Calculated properties

1. C₆H₆CuN₈O₄ (P2₁/c): r2SCAN+rVV10 center-to-center distance between adjacent layers in the bulk 3.58 Å, distance of closest approach between atoms of different layers 1.91 Å
2. calcium cobalt silicide (Ca₂CoSi) (R3m): r2SCAN+rVV10 center-to-center distance between adjacent layers in the bulk 7.58 Å, distance of closest approach between atoms of different layers 4.28 Å
3. Y(SH)2Cl (P21/m): r2SCAN+rVV10 center-to-center distance between adjacent layers in the bulk 7.16 Å, distance of closest approach between atoms of different layers 2.69 Å
4. LaSe₂S (Cmcm): r2SCAN+rVV10 center-to-center distance between adjacent layers in the bulk 12.32 Å, distance of closest approach between atoms of different layers 4.05 Å
5. Ba2SrPd (Immm): r2SCAN+rVV10 center-to-center distance between adjacent layers in the bulk 6.76 Å, distance of closest approach between atoms of different layers 4.58 Å